Calculated properties

We ran HSE06 hybrid DFT on a-Ge–Sb–Se (34 at.% Ge, 11 at.% Sb and 55 at.% Se) (remark: a learned potential made the glass) and found that its theoretical electronic gap not counting tail states is 1.861 eV.